Simulation summary

Q: What does SCAN+rVV10 give for ZrMoS2Te2 (space group P3m1)?
A: The cell volume V (Z = 1) is 142.8 Å³.

Q: What does rVV10 give for NiCuAl (space group Imma)?
A: The conventional cell volume (Z = 4) is 154.5 Å³ and the volume per atom is 12.88 Å³.

Task: estimate the PET-OMat-S (machine-learned potential) result for BaNbIr$_6$Si$_4$ (space group P6/mmm).
Answer: conventional cell volume (12 atoms) 200.5 Å³ and volume per atom 16.71 Å³

Q: What does PET-MAD-S 1.6 (machine-learned potential) give for MgPb$_4$Se$_4$S (space group Immm)?
A: The volume of the conventional unit cell is 547.2 Å³ and the number of formula units Z is 2.